AlGeO₃ [P-31m], ion: Li, by: interstitial, directions: 1 | r2SCAN (on a learned potential's structures, which DFT didn't relax again where its forces were small, with any size correction from that potential's own relaxations) | migration barrier for interstitial Li along the easiest path 0.395 eV